DFT results

Compound & Space group & Method & Maximum thickness-mode coupling k_t² for longitudinal bulk acoustic waves [%] & Maximum longitudinal piezoelectric strain coefficient [pC/N] & Largest e$_{33}$ over all crystal orientations [C/m²] & Maximum e$_{31}$,f [C/m²] & g$_{33}$,max [mV m/N] & max. harvester FoM e$_{31}$,f²/ε [GPa] \\
\hline
BN & F-43m & DFT (r2SCAN) & 2.0 & 1.2 & 1.12 & 0.97 & 18.8 & 15.2 \\